Crystal & Method & Remark & Result \\
\hline
P6/mmm TaB2(0001) on P213 ZrOS(110) & r2SCAN+rVV10 & this method failed a lab check: work of separation & W$_{sep}$ 2.27 J/m2 \\
zinc-blende AlSb(100) on top of tetragonal InPS$_4$(100) & r2SCAN+rVV10 & - & W$_{sep}$ 0.823 J/m2; shortest film–substrate distance 2.21 angstrom; interface dipole Δ -0.377 eV \\
tetragonal Ba$_4$As$_2$O(001) on top of rhombohedral InF$_3$(10-14), lattice match 2 & r2SCAN+rVV10 & - & W$_{sep}$ 2.03 J/m2; shortest film–substrate distance 2.46 angstrom; interface dipole Δ -3.06 eV \\
hexagonal SrAg$_5$(10-10) on top of monoclinic Pb$_2$O$_3$(10-2) & r2SCAN+rVV10 & this method failed a lab check: work of separation & W$_{sep}$ 2.41 J/m2 \\
hexagonal AlN(11-20) on top of cubic BeSe(100), lattice match 2 & r2SCAN+rVV10 & - & W$_{sep}$ 2.09 J/m2; shortest film–substrate distance 1.61 angstrom; interface dipole Δ -0.169 eV \\
hexagonal Mg(0001) on top of D022 NbGa$_3$(001) & r2SCAN+rVV10 & - & W$_{sep}$ 2.02 J/m2; shortest film–substrate distance 2.73 angstrom; contact potential V$_c$ -0.577 eV \\
orthorhombic Sr$_2$PdO$_3$(001) on top of monoclinic Y$_2$Si$_2$O$_7$(110) & r2SCAN+rVV10 & - & W$_{sep}$ 0.89 J/m2; shortest film–substrate distance 2.22 angstrom; interface dipole Δ -1.83 eV \\
Fm-3m Na2O(110) on P42/mnm SnO2(110), fit 2 & r2SCAN+rVV10 & - & W$_{sep}$ 1.62 J/m2; shortest film–substrate distance 2.02 angstrom; interface dipole Δ -2.83 eV \\
BL NaB(OH)$_4$ & r2SCAN+rVV10 & - & work of separation W$_{sep}$ 0.553 J/m2; interfacial shear stiffness 20.0 GPa/nm; spacing between the closest atomic planes of the two layers 0.00793 angstrom \\
tetragonal MnIr(101) on top of orthorhombic Mo$_2$C(010) & r2SCAN+rVV10 & - & W$_{sep}$ 4.74 J/m2; shortest film–substrate distance 2.05 angstrom; contact potential V$_c$ 0.62 eV \\
Fm-3m Al(100) on Pnma Ir2Si(001) & r2SCAN+rVV10 & - & W$_{sep}$ 3.94 J/m2; shortest film–substrate distance 2.39 angstrom; contact potential V$_c$ -0.848 eV \\
tetragonal Si$_3$Ge(110) [diamond structure (100)] on top of orthorhombic La$_2$TiO$_5$(100), lattice match 3 & r2SCAN+rVV10 & - & W$_{sep}$ 1.32 J/m2; shortest film–substrate distance 1.65 angstrom; interface dipole Δ 2.39 eV \\
orthorhombic Cu$_3$Ge(001) on top of orthorhombic BaCu$_2$Se$_2$(100) & r2SCAN+rVV10 & this method failed a lab check: work of separation & W$_{sep}$ 1.53 J/m2 \\
orthorhombic HfSi$_2$(001) on top of orthorhombic ScAlO$_3$(001) & r2SCAN+rVV10 & this method failed a lab check: work of separation & W$_{sep}$ 1.22 J/m2 \\
P4/mmm K2PdCl4(201) on I-42d CuGaTe2(110) & r2SCAN+rVV10 & - & W$_{sep}$ 0.192 J/m2; shortest film–substrate distance 2.42 angstrom; interface dipole Δ -0.588 eV \\
fcc Pt(100) on top of fcc Au(100), lattice match 3 & r2SCAN+rVV10 & - & W$_{sep}$ 3.40 J/m2; shortest film–substrate distance 2.66 angstrom; contact potential V$_c$ 0.714 eV \\
tetragonal InGaAs$_2$(112) [zincblende (110)] on top of rhombohedral Sr$_2$NBr(10-14) & r2SCAN+rVV10 & - & W$_{sep}$ 0.735 J/m2; shortest film–substrate distance 2.24 angstrom; interface dipole Δ 2.06 eV \\
I-42d CuPN2(110) on Fm-3m Ar(111) & r2SCAN+rVV10 & - & W$_{sep}$ 0.17 J/m2; shortest film–substrate distance 3.34 angstrom; interface dipole Δ 0.24 eV \\
cubic SrTiO$_3$(110) on top of 2H-AgAlO$_2$(10-10) & r2SCAN+rVV10 & - & W$_{sep}$ 0.85 J/m2; shortest film–substrate distance 1.97 angstrom; interface dipole Δ -1.30 eV \\
Fm-3m PbSe(110) on P3121 Te(10-10) & r2SCAN+rVV10 & - & W$_{sep}$ 0.396 J/m2; shortest film–substrate distance 3.43 angstrom; interface dipole Δ 0.395 eV \\
L12 ScRh$_3$(100) on top of tetragonal PrSF(001) & r2SCAN+rVV10 & this method failed a lab check: work of separation & W$_{sep}$ 3.04 J/m2 \\
orthorhombic GeS(100) on top of orthorhombic Ba$_2$ZnAs$_2$(010) & r2SCAN+rVV10 & - & W$_{sep}$ 0.63 J/m2; shortest film–substrate distance 2.61 angstrom; interface dipole Δ 1.40 eV \\
cubic TiW(110) [bcc (110)] on top of monoclinic ZrSe$_3$(001) & r2SCAN+rVV10 & this method failed a lab check: work of separation & W$_{sep}$ 3.20 J/m2 \\
tetragonal ZrO$_2$(100) on top of cubic ZnS(100) & r2SCAN+rVV10 & - & W$_{sep}$ 1.09 J/m2; shortest film–substrate distance 1.94 angstrom; interface dipole Δ -1.18 eV \\